Simulation summary

| Compound | Functional | Result |
|---|---|---|
| hexagonal C (0001) on a cubic CdS (111)A substrate, coincidence cell 2 | r2SCAN+rVV10 | shortest interfacial contact distance 3.38 angstrom; dipole-induced potential shift at the interface -0.453 eV |
| P63/mmc Co(0001) on P63/mmc BN(0001), fit 2 | r2SCAN+rVV10 | shortest interfacial contact distance 3.04 angstrom; dipole-induced potential shift at the interface 1.47 eV |
| HoTl (100) on a Cu2ZnGeTe4 (001) substrate | r2SCAN+rVV10 | shortest interfacial contact distance 2.66 angstrom; dipole-induced potential shift at the interface -1.58 eV |
| MgB2 (10-11) on a BaSnO3 (100) substrate | r2SCAN+rVV10 | shortest interfacial contact distance 1.38 angstrom; dipole-induced potential shift at the interface 0.0469 eV |
| Li2Se (110) on a Pb2ZrTiO6 (100) [perovskite (110)] substrate, coincidence cell 2 | r2SCAN+rVV10 | shortest interfacial contact distance 1.86 angstrom |
| BaAg5 (10-10) on a BaMg2P2 (10-11) substrate | r2SCAN+rVV10 | shortest interfacial contact distance 2.52 angstrom; dipole-induced potential shift at the interface 1.17 eV |
| Ca3WO6 (010) on a BiAlO3 (11-20) substrate | r2SCAN+rVV10 | shortest interfacial contact distance 1.86 angstrom |
| I4/mmm ZrAl3(001) on P213 RuSi(110) | r2SCAN+rVV10 | shortest interfacial contact distance 2.41 angstrom; dipole-induced potential shift at the interface -1.01 eV |